DFT results

KSrP (space group Pnma); DFT (r2SCAN); total spin moment per formula unit 0.00 μB
Ga2Sn2O7 (space group C2/c); hybrid DFT (HSE06); total spin moment per formula unit 0.00 μB
KBaAs (space group P63/mmc); r2SCAN+rVV10; total spin moment per formula unit 0.00 μB
CsPuVSe4 (space group P21/m); r2SCAN+rVV10; total spin moment per formula unit 6.00 μB
CsMgI3 (space group P63/mmc); r2SCAN+U; total spin moment per formula unit 0.00 μB
LiTi2Cl6 (space group P-31m); r2SCAN+rVV10 (remark: the magnetic order is undecided); total spin moment per formula unit 3.00 μB
Na3CoSc3O8 (space group R-3m); r2SCAN+U; total spin moment per formula unit 0.00 μB
PdNb2S5 (space group C2/m); r2SCAN+rVV10; total spin moment per formula unit 0.00 μB
GaMo4Se4S4 (space group F-43m); DFT (r2SCAN) (remark: the magnetic order is undecided); total spin moment per formula unit 1.00 μB
monoclinic InSe (space group C2/m); r2SCAN+rVV10; total spin moment per formula unit 0.00 μB
Zr2Ta8Mn9 (space group I4/mmm); DFT (r2SCAN); total spin moment per formula unit 0.00 μB
Be2Si2Bi3P (space group C2); r2SCAN+rVV10; total spin moment per formula unit 0.00 μB
Po3O4Te2 (space group R-3m); r2SCAN+rVV10; total spin moment per formula unit 0.00 μB
PtAlO4 (space group Cmmm); DFT (r2SCAN); total spin moment per formula unit 0.00 μB
MgHgIn (space group Pmma); DFT (r2SCAN); total spin moment per formula unit 0.00 μB
Pd5TlAs (space group P4/mmm); DFT (r2SCAN); total spin moment per formula unit 0.00 μB
BaCuCrS3 (space group P21/m); hybrid DFT (HSE06) (remark: other calculations of this phase find no net moment); total spin moment per formula unit 3.0 μB
AgCrF4 (space group P21/c); r2SCAN+U (remark: the magnetic order is undecided); total spin moment per formula unit 3.0 μB
Sr2LuVO6 (space group Fm-3m); DFT (r2SCAN); total spin moment per formula unit 0.00 μB
Mo2OsIr2N (space group P3m1); DFT (r2SCAN); total spin moment per formula unit 0.00 μB
Ra2SiS4 (space group C2/m); r2SCANh; total spin moment per formula unit 0.00 μB
LaCuOS (space group P4/nmm); hybrid DFT (HSE06); total spin moment per formula unit 0.00 μB
NaBa3Cl7 (space group P63); r2SCAN+rVV10; total spin moment per formula unit 0.00 μB
Ho3Pt4Si4 (space group Immm); DFT (PBE) (remark: 4f moments left out); total spin moment per formula unit 0.00 μB